Calculated properties

We ran DFT-r2SCAN on Li₇Ba₂Pd in R3m, rhombohedral and found that its volume of the conventional unit cell (hexagonal axes, Z = 3) is 841.2 Å³.

When NaCl-type YbP is calculated with optB88-vdW, the volume of the conventional unit cell is 176.7 Å³ and the number of formula units Z is 4.

When Hf₂Zr₂C in C2/m, monoclinic is calculated with DFT-PBEsol, the volume of the conventional unit cell is 185.6 Å³ and the number of formula units Z is 2.

We ran DFT-PBE on SnSi₃ in P3m1, trigonal and found that its volume of the conventional unit cell (4 atoms) is 95.69 Å³.

We ran r²SCAN+D3(BJ)+SOC on PdTe2 in P-3m1 and found that its volume of the conventional unit cell (3 atoms) is 73.36 Å³.

When L21 TiNi₂Ga is calculated with DFT (LDA), the volume of the conventional unit cell is 190.0 Å³, the number of atoms in the cell is 16 and the volume per atom is 11.87 Å³.

We ran DFT-r2SCAN on NaCl-type LaS and found that its volume of the conventional unit cell (Z = 4) is 204.2 Å³ and its volume per atom is 25.52 Å³.

When FeSb₂O₆ in P4₂/mnm, tetragonal is calculated with DFT-HSE06, the volume of the conventional unit cell (18 atoms) is 204.7 Å³.

When BiCsSe2 in R-3m is calculated with DFT-PBEsol, the volume of the conventional unit cell (hexagonal axes, Z = 3) is 396.5 Å³ and the volume per atom is 33.04 Å³.

When RbLiGeF₆ in P312, trigonal is calculated with DFT-r2SCAN, the volume of the conventional unit cell is 138.7 Å³ and the number of formula units Z is 1.

When SrCaNi2Ag2Si4 in C222 is calculated with mBEEF, the volume of the conventional unit cell (20 atoms) is 350.8 Å³ and the volume per atom is 17.54 Å³.

We ran DFT-r2SCAN on Zr₇MoN₈ in Fm-3m, cubic and found that its volume of the conventional unit cell (64 atoms) is 755.8 Å³.

We ran DFT-r2SCAN on W2CuNi in Pmm2 and found that its volume of the conventional unit cell is 53.61 Å³, its number of atoms in the cell is 4 and its volume per atom is 13.40 Å³.

When RuP₄ in P4₁2₁2, tetragonal is calculated with DFT-r2SCAN, the volume of the conventional unit cell is 310.2 Å³ and the number of atoms in the cell is 20.

When WGe₂ in Cmcm, orthorhombic is calculated with DFT-r2SCAN, the volume of the conventional unit cell (Z = 4) is 184.5 Å³.

We ran r²SCAN+U on Cu₄Mn₃FeIn₈O₂₀ in P-6m2, hexagonal and found that its volume of the conventional unit cell (Z = 1) is 455.8 Å³.

When Al₂OSe₂ in Imm2, orthorhombic is calculated with MACE-MPA-0 (machine-learned potential), the volume of the conventional unit cell (10 atoms) is 236.8 Å³.

We ran SevenNet-l3i5 (machine-learned potential) on Pt4CuZn3 in I4/mmm and found that its volume of the conventional unit cell (Z = 2) is 231.3 Å³.

When CsLaO₂ in P6₃/mmc, hexagonal is calculated with MACE-MPA-0 (machine-learned potential), the volume of the conventional unit cell (8 atoms) is 173.2 Å³ and the volume per atom is 21.65 Å³.

We ran DFT-r2SCAN on AuReO₄ in P3₁21, trigonal and found that its volume of the conventional unit cell (18 atoms) is 323.1 Å³ and its volume per atom is 17.95 Å³.

We ran DFT-r2SCAN on Sr₂AlSnS₅ in Cmc2₁, orthorhombic and found that its volume of the conventional unit cell is 858.6 Å³ and its number of formula units Z is 4.

When Ba₂La₃Al₂O₉ in I4/mmm, tetragonal is calculated with DFT-r2SCAN, the volume of the conventional unit cell (Z = 2) is 451.5 Å³.

We ran HSE06+D3 on LuN in Fm-3m and found that its volume of the conventional unit cell is 104.4 Å³, its number of atoms in the cell is 8 and its volume per atom is 13.05 Å³.

When SrTa₂O₆ in P-31m, trigonal is calculated with DFT-r2SCAN, the volume of the conventional unit cell (Z = 1) is 130.4 Å³ and the volume per atom is 14.49 Å³.